{"formula": "Cu6 In3 Lu2 O12 Sc1", "sg": "R3̄", "xc": "r2SCAN+U", "conventional cell volume (hexagonal axes) [Å³]": 993.6, "number of formula units Z": 3}
{"formula": "Ni3 Pd1", "sg": "R3̄m", "xc": "DFT (r2SCAN)", "conventional cell volume (hexagonal axes, 12 atoms) [Å³]": 142.1, "volume per atom [Å³]": 11.84}
{"formula": "rock-salt CaSe", "xc": "optB88-vdW", "conventional cell volume [Å³]": 207.3, "number of atoms in the cell": 8}
{"formula": "Ge6 Mo1 Zr2", "sg": "C222", "xc": "PET-OMat-S (machine-learned potential)", "conventional cell volume (18 atoms) [Å³]": 311.4}
{"formula": "Br2 Cl2 Zr1", "sg": "P2/c", "xc": "rev-vdW-DF2", "conventional cell volume [Å³]": 301.0, "number of atoms in the cell": 10, "volume per atom [Å³]": 30.10}
{"formula": "Ba8 I1 Sb5", "sg": "I4̄", "xc": "r2SCAN+rVV10", "conventional cell volume (28 atoms) [Å³]": 1151}
{"formula": "La1 P1 Ru1", "sg": "P6₃/mmc", "xc": "DFT (r2SCAN)", "conventional cell volume (Z = 2) [Å³]": 123.9, "volume per atom [Å³]": 20.64}
{"formula": "O8 Pd1 Sr1 V2", "sg": "P3̄", "xc": "PET-MAD-S 1.6 (machine-learned potential)", "conventional cell volume (Z = 1) [Å³]": 161.7}
{"formula": "Cu2 La3 Zn7", "sg": "R3̄m", "xc": "DFT (r2SCAN)", "conventional cell volume (hexagonal axes, 36 atoms) [Å³]": 678.6, "volume per atom [Å³]": 18.85}
{"formula": "P2 Se3", "sg": "P2₁/c", "xc": "HSE06+D3", "conventional cell volume (Z = 4) [Å³]": 533.8, "volume per atom [Å³]": 26.69}
{"formula": "Li2 O4 Se1", "sg": "I4̄2d", "xc": "DFT (r2SCAN)", "conventional cell volume (Z = 4) [Å³]": 324.8}
{"formula": "Al4 Ga1 P5", "sg": "Cm", "xc": "PET-OMAD-S+D3(BJ) (machine-learned potential)", "conventional cell volume [Å³]": 397.6, "number of formula units Z": 2, "volume per atom [Å³]": 19.88}